Computed values

Crystal, Space group, Method, Optical absorption per unit volume of a small spherical particle in water between 400 and 700 nm [μm²/μm³], Optical absorption per unit volume of a small spherical particle in water between 700 and 1350 nm [μm²/μm³]
Sc5Ir6Ga, "Immm, orthorhombic", r2SCAN, 20, 4.1